Calculated properties

crystal; symmetry; system; method; remark; result
Al0.375Ga0.625As0.875P0.125/AlAs heterojunction grown on GaAs(110); -; -; HSE06 with spin–orbit coupling; -; "ΔE_c (AlAs relative to Al0.375Ga0.625As0.875P0.125) -0.238 eV; ΔE_v (Al0.375Ga0.625As0.875P0.125 relative to AlAs) 0.317 eV; theoretical energy gap of Al0.375Ga0.625As0.875P0.125 1.890 eV; theoretical energy gap of AlAs 1.969 eV"
FeP4; C2221; holes; HSE06 with spin–orbit coupling; -; "Seebeck coefficient α for a doping density of 1e+18/cm³ at 900 K 730 μV K⁻¹; Seebeck coefficient α for a doping density of 1e+19/cm³ at 900 K 532 μV K⁻¹; Seebeck coefficient α for a doping density of 1e+20/cm³ at 900 K 337 μV K⁻¹; Seebeck coefficient α for a doping density of 1e+21/cm³ at 900 K 161 μV K⁻¹"
MgHgCd2S4; I-42m, no. 121; -; r2SCAN+rVV10; -; "elastic modulus c11 73.2 GPa; elastic modulus c12 56.0 GPa; elastic modulus c13 56.2 GPa; elastic modulus c33 74.5 GPa; elastic modulus c44 24.9 GPa; elastic modulus c66 24.9 GPa"
MnGaSe3; Cmc2_1, no. 36; -; r2SCAN+rVV10; -; "elastic modulus c44 7.5 GPa; elastic modulus c55 26.3 GPa; elastic modulus c66 13.9 GPa"
Ta5Ru6Pd; Immm, no. 71; 99Ru Mössbauer spectroscopy; r2SCAN; -; average isomer shift relative to Ru metal -0.07 mm/s
CaCO3-IIIb; -; valence-band holes; r2SCAN with spin–orbit coupling; -; "maximum power factor divided by relaxation time at room temperature 12 ×10¹⁰ W/(m K² s); maximum power factor divided by relaxation time at 600 K 15 ×10¹⁰ W/(m K² s); maximum power factor divided by relaxation time at 900 K 15 ×10¹⁰ W/(m K² s)"
Ag3NbS2TeSe; Cm; +1% biaxial strain in the (001) plane; r2SCAN; -; "lowest ω_opt(Γ) (< 0 if imaginary) 39.66 cm⁻¹; average high-frequency dielectric constant 5.335; long-wavelength index of refraction (isotropic average) 2.310"
Mn4RuAl5; P4/m, no. 83; -; r2SCAN; -; magnetic moment 0.00 μ_B/atom
SrCu2Zn9; I4_1/amd, no. 141; -; r2SCAN; -; "distance between the nearest copper and zinc atoms 2.50 Å; distance between the nearest strontium and zinc atoms 3.29 Å"
Ca2NiZn; Amm2, no. 38; -; r2SCAN; -; ΔH_f -0.17 eV per atom
AlVO4; I-4, no. 82; valence-band holes; r2SCAN with spin–orbit coupling; -; "maximum power factor divided by relaxation time at room temperature 36 ×10¹⁰ W/(m K² s); maximum power factor divided by relaxation time at 600 K 57 ×10¹⁰ W/(m K² s); maximum power factor divided by relaxation time at 900 K 66 ×10¹⁰ W/(m K² s)"
Sc2ZrAu6; C2/m, no. 12; -; r2SCAN; -; "ħω_p (intraband, unscreened) 2.96 eV; lowest unscreened intraband plasma energy over electric-field directions 2.44 eV; lowest-energy plasmon 11.45 eV; solar energy absorption of an opaque layer 47 %; T_vis of a 10 nm film 29 %; energy width ΔE of the hyperbolic window 0.00 eV"
RuSi4P4; P1, no. 1; O incorporated on the P sublattice (O(P)), 1a position (0.77, 0.64, 0.56), optimal growth conditions for forming this defect; r2SCAN with HSE06 band edges; further charges may be stable; defect formation enthalpy with the Fermi energy at midgap 2.65 eV
Ta2PtTe6; C2/m; -; r2SCAN+rVV10; -; "ε_2^inter(3 eV) 12; ε_2^inter(5 eV) 10"
C5H9Br4FeN2; P2_1, no. 4; -; r2SCAN+rVV10; -; "average QTAIM atomic volume of N 11.3 Å^3; average QTAIM atomic volume of H 6.4 Å^3; average QTAIM atomic volume of Fe 12.3 Å^3; average QTAIM atomic volume of C 10.1 Å^3; average QTAIM atomic volume of Br 39.7 Å^3"
Mo5Al; Cmmm; -; HSE06; -; theoretical bandgap energy 0.00 eV
Ir(111) bonded to GeO2(110) (rutile structure); -; -; r2SCAN+rVV10 with HSE06 band edges; -; barrier height Φ_Bn 1.54 eV
Au3NbTe4; P-43m, no. 215; N incorporated on the Te sublattice (N(Te)), in the growth limit that most favours this defect; r2SCAN+rVV10 with HSE06 band edges; -; "E_form at the VBM (q = 0) 3.71 eV; E_form at the VBM (q = -1) 3.77 eV"
Be5Te4Se; R3m; -; r2SCAN+rVV10; -; bulk modulus B_0 64 GPa
Pd14Te; P-1, no. 2; -; r2SCAN; -; total spin mag. moment incl. SO coupling 2.97 μB per formula unit
Sr4Cu2O7; P21/c; Cu vacancy; r2SCAN with HSE06 band edges; -; "(0/−1) charge transition level above the VBM 1.44 eV; (0/−1) charge transition level below the CBM 0.74 eV"
Mg2Zn3Se5; I-4m2; -; PET-OMAD-S (machine-learned potential); without LO-TO splitting; maximum zone-center phonon frequency (no LO-TO splitting) 341 cm⁻¹
Cs3HICl; P2_1/m, no. 11; -; r2SCAN+rVV10; -; "average QTAIM atomic volume of Cs 39.9 Å^3; average QTAIM atomic volume of H 17.8 Å^3; average QTAIM atomic volume of I 63.5 Å^3; average QTAIM atomic volume of Cl 38.4 Å^3"
a-Si0.8Be0.2O1.8/GaN insulator-semiconductor interface; -; -; r2SCAN with hybrid band edges; "a learned potential made the glass; this method failed a lab check: barrier for electrons"; ΔE_c (Si0.8Be0.2O1.8 relative to GaN) 4.283 eV
Bi2AlSe2BrCl4; P-1; -; r2SCAN+rVV10; -; "effective mass of electrons in the layer plane 0.19 m₀; conduction-band density-of-states effective mass 0.55 m₀; effective conduction band density of states (300 K) 1e+19 per cm³; energy offset of the second conduction band from the first 0.81 eV; m_h* 0.97 m₀; in-plane hole mass 0.65 m₀"
PtIn5; P2_1/m, no. 11; -; r2SCAN; -; "ħω_p (intraband, unscreened) 5.65 eV; lowest unscreened intraband plasma energy over electric-field directions 4.93 eV; lowest-energy plasmon 11.85 eV; quasi-static Q_LSPR (−ε_1/ε_2) at 633 nm 0.90; solar energy absorption of an opaque layer 22 %; T_vis of a 10 nm film 16 %"
ScIr3B4; P6_3/m, no. 176; n-type carriers; r2SCAN with spin–orbit coupling; The undoped crystal's own electrons and holes change the coefficient by 10 μV/K or more up to 10²¹ per cm³ at 300 K, up to 10²¹ at 600 K and up to 10²¹ at 900 K, and the second set's often at heavier doping and lower temperature too. Those values, of which some even have their sign reversed, hang on the overlap, and on giving electrons and holes the same relaxation time. r2SCAN can close a real gap. HSE06 gives these bands no gap; "Seebeck coefficient α for a doping density of 1e+18/cm³ at room temperature 27 μV K⁻¹; Seebeck coefficient α for a doping density of 1e+19/cm³ at room temperature 27 μV K⁻¹; Seebeck coefficient α for a doping density of 1e+20/cm³ at room temperature 28 μV K⁻¹; Seebeck coefficient α for a doping density of 1e+21/cm³ at room temperature -12 μV K⁻¹"
HfNi5P4; Immm, no. 71; -; r2SCAN; -; ρ × λ (worst axis) 25.7 ×10⁻¹⁶ Ω m²
ZnS; P3m1, no. 156; -1% equibiaxial strain in (10-10); Stillinger-Weber (force field); -; lowest ω_opt(Γ) (< 0 if imaginary) 25.65 cm⁻¹
AcMgPuO6; P312, no. 149; -; r2SCAN+U; -; "n(Pu 5f) per atom summed over filled states 4.7; band center ε_5f − E_VBM of occupied Pu states -1.98 eV; n(O 2p) per atom summed over filled states 4.6; band center ε_2p − E_VBM of occupied O states -2.11 eV"
MgSixGe1−xN2 (x = 0.875); Pna2_1, no. 33; random mixed crystal; r2SCAN; -; atomic volume 10.7 Å3/atom
SrTeSe2; Pm, no. 6; I incorporated on the Se sublattice (I(Se)), Wyck. 2c, x/a = -0.01, y/b = 0.25, z/c = 0.65; HSE06; -; "(+1/0) charge transition level above the VBM 0.94 eV; (+1/0) charge transition level below the CBM 0.00 eV"